tetragonal TiPd5Al (P4/mmm, #123) was studied in DFT-r2SCAN, where its interband ε2 (3 eV) equals 19 and its interband ε2 (5 eV) equals 6.1.
Within DFT-r2SCAN, trigonal Mg3Ni4In2 (P-3m1, #164) is found to have an interband ε2 (3 eV) of 16 and an interband ε2 (5 eV) of 7.3.
hexagonal LaCuGa (P-6m2, #187) was studied in DFT-r2SCAN, where its interband ε2 (3 eV) equals 9.4 and its interband ε2 (5 eV) equals 8.9.
tetragonal Ba2PdPt3Zn4 (P-4m2, #115) was studied in DFT-r2SCAN, where its interband ε2 (0.5 eV) equals 52, its interband ε2 (0.75 eV) equals 40, its interband ε2 (1 eV) equals 27, its interband ε2 (1.25 eV) equals 31, its interband ε2 (1.5 eV) equals 29 and its interband ε2 (2 eV) equals 14.